DFT results

Formula; Space group; Functional; Remark; Result
NiPtW; I4mm; r²SCAN; -; unit-cell volume (Z = 2) 82.61 Å³
SnSi4CGe4; Imm2; MACE-MPA-0 (machine-learned potential); -; "unit-cell volume (20 atoms) 408.0 Å³; volume per atom 20.40 Å³"
AgPd; P-6m2; BEEF-vdW; -; "volume of the unit cell 34.03 Å³; number of atoms in the cell 2; volume per atom 17.01 Å³"
Zn2ZrSb; I-4m2; PBEsol; -; volume of the conventional unit cell (8 atoms) 145.0 Å³
Fe3Hf2Ge; P63/mmc; r²SCAN; -; "unit cell volume 175.2 Å³; number of atoms in the cell 12"
HfMnGe; P-62m; r²SCAN; -; "volume of the conventional unit cell 149.1 Å³; number of formula units Z 3"
CdBa2B2O6; C2/m; HSE06; -; unit cell volume (Z = 2) 302.1 Å³
Ir2Sr3O7; C2/m; MACE-MPA-0 (machine-learned potential); doubtful; "unit cell volume 328.3 Å³; number of atoms in the cell 24; volume per atom 13.68 Å³"
MnNaK5Cl8; Immm; PET-OMat-S (machine-learned potential); -; "conventional cell volume 946.3 Å³; number of formula units Z 2; volume per atom 31.54 Å³"
HgCdSSe; P3m1; PBEsol; -; "volume of the conventional unit cell 107.5 Å³; number of formula units Z 1"
Ti14Nb5O4N17; P3m1; r²SCAN; -; cell volume (Z = 1) 406.4 Å³
Al2Y2ScN5; C2/m; PET-OMat-S (machine-learned potential); -; volume of the conventional unit cell (Z = 2) 241.7 Å³